First-principles data

Formula; Symmetry; Case; Theory; Remark; Result
cubic Rb₂TeCl₆ (100) covered by trigonal CdAs₂O₆ (101̄0); -; -; r2SCAN+rVV10 with HSE06 band edges; -; "valence offset (film less substrate) -3.37 eV; conduction offset (film less substrate) -2.22 eV"
Cl₆MgMo; R3̄; -; HSE; -; energy of formation -1.30 eV/atom
Cd₄MgSe₂Te₃; R3m; (112̄0) surface, 4.5 Å film; HSE; -; surface ionization energy 6.15 eV
Cs2SbSnH; P-1; neutral Cu interstitial, 30-atom cell, from the pure elements; DFT-LDA; doubtful: it includes the strain energy of another functional's geometry; defect formation energy 1.30 eV
BeAg2PbS4; I-4; -; PET-OMAD-S (machine-learned potential); -; "lowest optical phonon at the zone centre (negative if imaginary) 41.07 cm⁻¹; mean lattice thermal conductivity at 300 K 1.355 W/(m K); lattice thermal conductivity across the c axis at 300 K 1.450 W/(m K); lattice thermal conductivity along the c axis at 300 K 1.166 W/(m K); mean lattice thermal conductivity at 300 K with a single isotope of each element 1.358 W/(m K)"
Ti3Rh6SnGe2; Immm; -; HSE; -; volume 14.4 Å³/atom
Ag2Zn5Al; Pbam; -; r²SCAN; -; states at the Fermi level 0.28 per eV per atom
BMg₂O₅V; Pbam; -; r2SCAN+U; -; net moment 0.00 μB/atom
B₄DyRh₄; P4₂/nmc; -; r²SCAN; -; "plasma frequency 3.75 eV; rms Fermi velocity 3.60 ×10⁵ m/s; resistivity times mean free path 13.8 ×10⁻¹⁶ Ω m²; lowest plasma frequency 3.17 eV; highest plasma frequency 4.00 eV; resistivity times mean free path along best axis 12.6 ×10⁻¹⁶ Ω m²"
chalcopyrite N₂SnZn; I4̄2d; substitutional Li on the Zn site (LiZn); DD-RSH-CAM; -; "transition level above valence band (0/-1) 0.05 eV; transition level below conduction band (0/-1) 1.20 eV"
Ruddlesden-Popper Ca₃O₇Ru₂; -; (1 1 0) surface, O (out of CaO) termination above Ca (out of CaO) and O; r²SCAN; -; surface energy 1.43 J/m2
β-Al0.75In0.5Ga0.75O3/β-Al0.25Ga1.75O3 on β-Ga2O3(−201); -; -; a dielectric-dependent hybrid + spin-orbit coupling; this method failed a lab check: barrier for holes; hole barrier from the first layer into the second 0.322 eV